Within PBEsol, IrNi (R$\bar{3}$m) is found to have a DOS near E$_{F}$ (about ±0.2 eV) of 1.530 states/eV per atom and a mean Fermi velocity ⟨v$_{F}$⟩ of 3.455 10⁵ m/s.
Within rMGGAC, Co$_{2}$ZnSn (Fm$\bar{3}$m) (remark: doubtful: the run may have ended in a false, metastable or unconverged electronic or spin state) is found to have a DOS near E$_{F}$ (about ±0.2 eV) of 0.481 states/eV per atom, a mean Fermi velocity ⟨v$_{F}$⟩ of 5.852 10⁵ m/s, a spin polarisation in the vicinity of the Fermi level of 1.98 % and a largest on-site spin moment of 0.675 Bohr magnetons.